{"compound": "RuWO4N", "space_group": "C2/c", "method": "r2SCAN+rVV10", "formation enthalpy [eV per atom]": -1.40}
{"compound": "SrRhCuAs2", "space_group": "I-4m2", "method": "r²SCAN", "Re εr at 633 nm wavelength": -4.8, "ε2 at 633 nm": 8.4}
{"compound": "iron sulfide Fe3S", "space_group": "I-4", "method": "r²SCAN", "C11 [GPa]": 200, "C12 [GPa]": 150, "C13 [GPa]": 111, "C33 [GPa]": 146, "C44 [GPa]": 37.2, "C66 [GPa]": 56.1}
{"compound": "rhodium aluminum bromide RhAlBr6", "space_group": "C2", "system": "at the lattice parameters of RhAlCl6", "method": "mBEEF", "theoretical bandgap energy [eV]": 2.11}
{"compound": "lithium platinum chloride LiPtCl4", "space_group": "C2/c", "method": "r2SCAN+rVV10", "EFG tensor eigenvalue Vzz for Li [×10²¹ V/m²]": 0.039, "(Vxx − Vyy)/Vzz at the Li site": 0.00, "magnitude of the Li quadrupole coupling constant [MHz]": 0.038, "highest NQR transition frequency for Li [MHz]": 0.019}
{"compound": "alpha-lanthanum metaborate", "system": "hole carriers", "method": "r2SCAN + spin-orbit coupling", "S (300 K, doping 1e+18 cm⁻³) [uV/K]": 725, "S (300 K, doping 1e+19 cm⁻³) [uV/K]": 527, "S (300 K, doping 1e+20 cm⁻³) [uV/K]": 330, "S (300 K, doping 1e+21 cm⁻³) [uV/K]": 142}
{"compound": "HgAl2Te4", "space_group": "I-4", "method": "r²SCAN", "lattice parameter a [angstrom]": 6.230, "c lattice constant [angstrom]": 11.89, "lab value": "a = 6.004, c = 12.11 Å (defect chalcopyrite, 298 K, structure assignment uncertain)"}
{"compound": "ferroelectric sodium nitrite", "method": "B3LYP", "bulk modulus B [GPa]": 26, "lab value": "bulk modulus = 21.9 GPa (single crystal, diamond-anvil single-crystal XRD)"}